- scheelite-type CaZnF₄: r2SCAN phonon entropy at 50 K 12.6 J/(mol K), phonon entropy at 100 K 43.8 J/(mol K), phonon entropy at 200 K 105.6 J/(mol K), phonon entropy at 298 K 153.6 J/(mol K), phonon entropy at 600 K 250.2 J/(mol K), phonon entropy at 1000 K 324.6 J/(mol K)
- Sr2ZnBiN (P21/m): r2SCAN+rVV10 phonon entropy at 50 K 28.0 J/(mol K), phonon entropy at 100 K 74.5 J/(mol K), phonon entropy at 200 K 142.5 J/(mol K), phonon entropy at 298 K 187.5 J/(mol K), phonon entropy at 600 K 271.0 J/(mol K), phonon entropy at 1000 K 334.0 J/(mol K)
- ilmenite-type TiSnO₃ (R3̄): r2SCAN+rVV10 phonon entropy at 50 K 9.0 J/(mol K), phonon entropy at 100 K 28.5 J/(mol K), phonon entropy at 200 K 69.5 J/(mol K), phonon entropy at 298 K 104.0 J/(mol K), phonon entropy at 600 K 179.5 J/(mol K), phonon entropy at 1000 K 240.5 J/(mol K)
- Fe₃PtN (Pm3̄m): r2SCAN phonon entropy at 50 K 16.5 J/(mol K), phonon entropy at 100 K 50.0 J/(mol K), phonon entropy at 200 K 106.5 J/(mol K), phonon entropy at 298 K 147.0 J/(mol K), phonon entropy at 600 K 227.0 J/(mol K), phonon entropy at 1000 K 289.0 J/(mol K)
- Sr₂Sb₂O₅ (Pnma): r2SCAN phonon entropy at 50 K 25.2 J/(mol K), phonon entropy at 100 K 77.4 J/(mol K), phonon entropy at 200 K 169.2 J/(mol K), phonon entropy at 298 K 239.4 J/(mol K), phonon entropy at 600 K 380.7 J/(mol K), phonon entropy at 1000 K 491.4 J/(mol K)
- breathing pyrochlore CuInCr₄Se₈: r2SCAN phonon entropy at 50 K 43 J/(mol K), phonon entropy at 100 K 150 J/(mol K), phonon entropy at 200 K 332 J/(mol K), phonon entropy at 298 K 459 J/(mol K), phonon entropy at 600 K 694 J/(mol K), phonon entropy at 1000 K 871 J/(mol K)
- NiPdSi₂ (P2₁/m): r2SCAN phonon entropy at 50 K 6.0 J/(mol K), phonon entropy at 100 K 26.8 J/(mol K), phonon entropy at 200 K 70.8 J/(mol K), phonon entropy at 298 K 104.0 J/(mol K), phonon entropy at 600 K 169.6 J/(mol K), phonon entropy at 1000 K 219.6 J/(mol K)
- CaAl₂SiO₆ (Cc): r2SCAN phonon entropy at 50 K 3 J/(mol K), phonon entropy at 100 K 21 J/(mol K), phonon entropy at 200 K 77 J/(mol K), phonon entropy at 298 K 134 J/(mol K), phonon entropy at 600 K 270 J/(mol K), phonon entropy at 1000 K 388 J/(mol K) [observed: CaAl2SiO6 (Ca-Al pyroxene, C2/c): standard entropy 35 cal/(mol K) (298 K)]
- SrTa₂O₆ (P4/mmm): r2SCAN phonon entropy at 50 K 14.4 J/(mol K), phonon entropy at 100 K 53.1 J/(mol K), phonon entropy at 200 K 133.2 J/(mol K), phonon entropy at 298 K 198.0 J/(mol K), phonon entropy at 600 K 334.8 J/(mol K), phonon entropy at 1000 K 443.7 J/(mol K)
- YTeO₄F (C2/m): r2SCAN phonon entropy at 50 K 17.5 J/(mol K), phonon entropy at 100 K 52.5 J/(mol K), phonon entropy at 200 K 118.3 J/(mol K), phonon entropy at 298 K 168.7 J/(mol K), phonon entropy at 600 K 274.4 J/(mol K), phonon entropy at 1000 K 359.1 J/(mol K)
- Ag₂AsPS₄ (P1): r2SCAN+rVV10 phonon entropy at 50 K 49.6 J/(mol K), phonon entropy at 100 K 111.2 J/(mol K), phonon entropy at 200 K 208.0 J/(mol K), phonon entropy at 298 K 276.8 J/(mol K), phonon entropy at 600 K 408.8 J/(mol K), phonon entropy at 1000 K 508.8 J/(mol K)
- ZrPtAl (P6̄2m): r2SCAN phonon entropy at 50 K 10.2 J/(mol K), phonon entropy at 100 K 33.3 J/(mol K), phonon entropy at 200 K 72.0 J/(mol K), phonon entropy at 298 K 98.7 J/(mol K), phonon entropy at 600 K 149.1 J/(mol K), phonon entropy at 1000 K 186.9 J/(mol K)
- HfTi₃C₄ (Pm3̄m): r2SCAN phonon entropy at 50 K 2.4 J/(mol K), phonon entropy at 100 K 18.4 J/(mol K), phonon entropy at 200 K 68.0 J/(mol K), phonon entropy at 298 K 117.6 J/(mol K), phonon entropy at 600 K 232.8 J/(mol K), phonon entropy at 1000 K 328.8 J/(mol K)
- orthorhombic perovskite TbRhO₃: r2SCAN phonon entropy at 50 K 7.0 J/(mol K), phonon entropy at 100 K 26.0 J/(mol K), phonon entropy at 200 K 66.0 J/(mol K), phonon entropy at 298 K 101.0 J/(mol K), phonon entropy at 600 K 176.5 J/(mol K), phonon entropy at 1000 K 237.5 J/(mol K)
- MgO (P6₃/mmc): r2SCAN phonon entropy at 50 K 0.2 J/(mol K), phonon entropy at 100 K 2.8 J/(mol K), phonon entropy at 200 K 14.6 J/(mol K), phonon entropy at 298 K 27.4 J/(mol K), phonon entropy at 600 K 56.8 J/(mol K), phonon entropy at 1000 K 81.0 J/(mol K) [observed: MgO (periclase): standard entropy 6.44 cal/(mol K) (298 K, macrocrystalline)]
- DyAl₃ (R3̄m): r2SCAN phonon entropy at 50 K 7.2 J/(mol K), phonon entropy at 100 K 30.0 J/(mol K), phonon entropy at 200 K 76.4 J/(mol K), phonon entropy at 298 K 111.2 J/(mol K), phonon entropy at 600 K 177.6 J/(mol K), phonon entropy at 1000 K 227.6 J/(mol K)
- C10H12S4 (P-1): r2SCAN+rVV10 phonon entropy at 50 K 39 J/(mol K), phonon entropy at 100 K 104 J/(mol K), phonon entropy at 200 K 221 J/(mol K), phonon entropy at 298 K 317 J/(mol K), phonon entropy at 600 K 554 J/(mol K), phonon entropy at 1000 K 790 J/(mol K)
- Ni₂Mo₃O₈ (P6₃mc): r2SCAN+U phonon entropy at 50 K 9 J/(mol K), phonon entropy at 100 K 40 J/(mol K), phonon entropy at 200 K 127 J/(mol K), phonon entropy at 298 K 212 J/(mol K), phonon entropy at 600 K 400 J/(mol K), phonon entropy at 1000 K 558 J/(mol K)
- Tl₂SiS₃ (P1̄): r2SCAN+rVV10 phonon entropy at 50 K 59.4 J/(mol K), phonon entropy at 100 K 114.0 J/(mol K), phonon entropy at 200 K 189.6 J/(mol K), phonon entropy at 298 K 240.6 J/(mol K), phonon entropy at 600 K 339.0 J/(mol K), phonon entropy at 1000 K 414.0 J/(mol K)
- ZrAl3-type Pd₃In: r2SCAN phonon entropy at 50 K 18.0 J/(mol K), phonon entropy at 100 K 57.6 J/(mol K), phonon entropy at 200 K 116.8 J/(mol K), phonon entropy at 298 K 154.4 J/(mol K), phonon entropy at 600 K 222.8 J/(mol K), phonon entropy at 1000 K 273.6 J/(mol K)
- Ca₄Se₃S (P2/c): r2SCAN+rVV10 phonon entropy at 50 K 20.0 J/(mol K), phonon entropy at 100 K 80.8 J/(mol K), phonon entropy at 200 K 188.0 J/(mol K), phonon entropy at 298 K 260.8 J/(mol K), phonon entropy at 600 K 396.0 J/(mol K), phonon entropy at 1000 K 497.6 J/(mol K)
- LiRuF₆ (R3̄): r2SCAN phonon entropy at 50 K 16.8 J/(mol K), phonon entropy at 100 K 53.6 J/(mol K), phonon entropy at 200 K 125.6 J/(mol K), phonon entropy at 298 K 184.8 J/(mol K), phonon entropy at 600 K 307.2 J/(mol K), phonon entropy at 1000 K 404.8 J/(mol K)
- IrF3 (R-3c): r2SCAN phonon entropy at 50 K 7.2 J/(mol K), phonon entropy at 100 K 23.6 J/(mol K), phonon entropy at 200 K 58.0 J/(mol K), phonon entropy at 298 K 86.8 J/(mol K), phonon entropy at 600 K 148.4 J/(mol K), phonon entropy at 1000 K 197.2 J/(mol K)
- AgP₂ (P2₁/c): r2SCAN phonon entropy at 50 K 13.5 J/(mol K), phonon entropy at 100 K 33.6 J/(mol K), phonon entropy at 200 K 66.9 J/(mol K), phonon entropy at 298 K 91.5 J/(mol K), phonon entropy at 600 K 140.4 J/(mol K), phonon entropy at 1000 K 177.6 J/(mol K) [observed: standard entropy 91.2 J/(mol K) (298 K)]
- Al₂Te₅ (C2/m): r2SCAN+rVV10 phonon entropy at 50 K 55.3 J/(mol K), phonon entropy at 100 K 125.3 J/(mol K), phonon entropy at 200 K 222.6 J/(mol K), phonon entropy at 298 K 287.0 J/(mol K), phonon entropy at 600 K 405.3 J/(mol K), phonon entropy at 1000 K 493.5 J/(mol K)
- Ag₂InAlSe₄ (I4̄): r2SCAN+rVV10 phonon entropy at 50 K 68.8 J/(mol K), phonon entropy at 100 K 145.6 J/(mol K), phonon entropy at 200 K 256.0 J/(mol K), phonon entropy at 298 K 328.8 J/(mol K), phonon entropy at 600 K 464.0 J/(mol K), phonon entropy at 1000 K 564.8 J/(mol K)
- CoNiSi₄ (R3̄m): r2SCAN phonon entropy at 50 K 3.6 J/(mol K), phonon entropy at 100 K 19.8 J/(mol K), phonon entropy at 200 K 70.8 J/(mol K), phonon entropy at 298 K 116.4 J/(mol K), phonon entropy at 600 K 211.2 J/(mol K), phonon entropy at 1000 K 285.0 J/(mol K)
- CuFeCr₄Se₈ (F4̄3m): r2SCAN phonon entropy at 50 K 39 J/(mol K), phonon entropy at 100 K 141 J/(mol K), phonon entropy at 200 K 323 J/(mol K), phonon entropy at 298 K 449 J/(mol K), phonon entropy at 600 K 685 J/(mol K), phonon entropy at 1000 K 861 J/(mol K)
- SrNi₃(CO₃)₄ (R32): r2SCAN+U phonon entropy at 50 K 20 J/(mol K), phonon entropy at 100 K 82 J/(mol K), phonon entropy at 200 K 216 J/(mol K), phonon entropy at 298 K 328 J/(mol K), phonon entropy at 600 K 582 J/(mol K), phonon entropy at 1000 K 806 J/(mol K)
- BaCrTeO₆ (C2): r2SCAN phonon entropy at 50 K 18.9 J/(mol K), phonon entropy at 100 K 54.0 J/(mol K), phonon entropy at 200 K 122.4 J/(mol K), phonon entropy at 298 K 180.9 J/(mol K), phonon entropy at 600 K 313.2 J/(mol K), phonon entropy at 1000 K 422.1 J/(mol K)
- Fe₃Al₂Si₃ (P1̄): r2SCAN phonon entropy at 50 K 3.2 J/(mol K), phonon entropy at 100 K 24.8 J/(mol K), phonon entropy at 200 K 91.2 J/(mol K), phonon entropy at 298 K 150.4 J/(mol K), phonon entropy at 600 K 276.0 J/(mol K), phonon entropy at 1000 K 374.4 J/(mol K)
- SrBi₂O₆ (P3̄1m): r2SCAN phonon entropy at 50 K 23.4 J/(mol K), phonon entropy at 100 K 66.6 J/(mol K), phonon entropy at 200 K 146.7 J/(mol K), phonon entropy at 298 K 211.5 J/(mol K), phonon entropy at 600 K 350.1 J/(mol K), phonon entropy at 1000 K 460.8 J/(mol K)